Calculated properties

When C14N2H6SeS (#1) is calculated with mTASK, the computed band gap is 1.95 eV.